- rock-salt BaSe in Fm-3m: vdW-DF2 zone-center TO phonon frequency 100 cm^-1; vs experimental value: zone-centre TO phonon = 100 cm⁻¹
- rock-salt MnO in Fm-3m: SCAN zone-center TO phonon frequency 245 cm^-1; vs experimental value: zone-centre TO phonon = 268 cm⁻¹ (298 K, infrared absorption)
- RbCoF3 in Pm-3m: r²SCAN+rVV10 (remark: the highest polar mode's) zone-center TO phonon frequency 403 cm^-1